DFT results

Bi3AgO6 (space group P2/m, No. 10), in the CuBi3O6 lattice by MGGAC (remark: doubtful) => conduction-band effective mass 1.25 m0